Computed values

Gd2Be2GeO7 (P-421m, No. 113) | r2SCAN meta-GGA | volume of the unit cell 268.8 Å³ | number of atoms in the cell 24
TaVSe5 (Pm) | PET-OMAD-S+D3(BJ) (machine-learned potential) | volume of the unit cell (7 atoms) 175.2 Å³